Ca4Bi2O (Pnma) by HSE06 with spin-orbit coupling -> offset of the lowest direct bandgap above the fundamental bandgap (HSE06 hybrid functional with spin–orbit interaction) 0.00 eV, decrease in the HSE06 bandgap on including SOC 0.47 eV